First-principles data

Formula & Space group & Method & Result \\
\hline
monoclinic Be₂Si₂BiSb₃ & C2, No. 5 & SCAN+rVV10 & conventional cell volume (16 atoms) 398.2 Å³ \\
Fr2AgInCl6 & Fm-3m & HSEsol & unit cell volume 1141 Å³; number of atoms in the cell 40 \\
orthorhombic Ra₂BaAsAt₃ & Pmmm, No. 47 & r2SCAN & cell volume (Z = 1) 365.5 Å³ \\
YBiO4 & I41/a & r2SCAN & unit-cell volume (24 atoms) 316.8 Å³ \\